aluminum monoxycarbide (Al₂CO) (P4̄m2) by PBEsol → minimum optical phonon frequency ω_min at the Γ point (imaginary modes negative) 299.3 cm⁻¹, mean linear expansion coefficient α at room temperature 5.107 ×10⁻⁶ K⁻¹, Grüneisen constant γ at room temperature 0.907, CP(T = 300 K) 67.48 J/(mol K), S_298.15 52.04 J/(mol K)